Calculated properties

a-As0.38Ge0.31Se0.31 by r²SCAN+rVV10 (remark: a learned potential made the glass; this method failed its lab check; its conductivities tend to be low) → k_AF (T = 300 K) 0.188 W m-1 K-1, thermal diffusivity (300 K) 0.127 mm²/s
a-SiBCH (atomic ratio Si:B:C:H = 30:42:21:7, mass density 2.500 g cm⁻³) by r²SCAN+rVV10 (remark: a learned potential made the glass; this method failed its lab check; its conductivities tend to be low) → k_AF (T = 300 K) 1.07 W m-1 K-1, thermal diffusivity (300 K) 0.473 mm²/s
amorphous Si64Al27Ca9 oxynitride with 23% N by r²SCAN+rVV10 (remark: a learned potential made the glass; this method failed its lab check; its conductivities tend to be low) → k_AF (T = 300 K) 1.04 W m-1 K-1, thermal diffusivity (300 K) 0.522 mm²/s
amorphous aluminum oxynitride (AlO0.6N0.6) by r²SCAN+rVV10 (remark: a learned potential made the glass; this method failed its lab check; its conductivities tend to be low) → k_AF (T = 300 K) 1.60 W m-1 K-1, thermal diffusivity (300 K) 0.672 mm²/s
amorphous Ta76Nb24 oxide by r²SCAN+rVV10 (remark: a learned potential made the glass; this method failed its lab check; its conductivities tend to be low) → k_AF (T = 300 K) 0.691 W m-1 K-1, thermal diffusivity (300 K) 0.322 mm²/s
a-Zn0.33Ga0.3In0.23Al0.14Ox by r²SCAN+rVV10 (remark: a learned potential made the glass; this method failed its lab check; its conductivities tend to be low) → k_AF (T = 300 K) 0.746 W m-1 K-1, thermal diffusivity (300 K) 0.296 mm²/s
amorphous silicon germanium oxide (Ge/(Si+Ge) = 0.15) by r²SCAN+rVV10 (remark: a learned potential made the glass; the cells have voids; this method failed its lab check; its conductivities tend to be low) → k_AF (T = 300 K) 0.851 W m-1 K-1, thermal diffusivity (300 K) 0.508 mm²/s
amorphous aluminum silicon oxynitride (Al0.55Si0.45O1.05N0.45) by r²SCAN+rVV10 (remark: a learned potential made the glass; this method failed its lab check; its conductivities tend to be low) → k_AF (T = 300 K) 1.27 W m-1 K-1, thermal diffusivity (300 K) 0.577 mm²/s